Computed values

Formula  Symmetry  Theory  Result
Pb2ZrTaO6  P4/mmm  SevenNet-l3i5 (machine-learned potential)  cell volume V (Z = 1) 143.3 Å³
GdSb₁₇As₆TeS₃₅  P1  r²SCAN+rVV10  unit-cell volume (Z = 1) 1461 Å³; volume per atom 24.35 Å³